DFT results

amorphous Zr$_{0.9}$Ba$_{0.1}$O$_{0.95}$N$_{0.633}$ | r2SCAN+rVV10 (remark: a learned potential made the glass) | density 5.57 g/cm³
amorphous 69.5In$_{2}$O$_{3}$–30.5SiO$_{2}$ (mol%) | r2SCAN+rVV10 (remark: a learned potential made the glass) | density 6.08 g/cm³
tetragonal AlFe$_{6}$Ge (P4/mmm) | DFT (r2SCAN) | density 7.44 g/cm³
Ba3GaN3H2 (P21) | DFT (r2SCAN) | density 5.27 g/cm³ | energy above competing phases 25 meV/atom | cohesive energy 3.80 eV/atom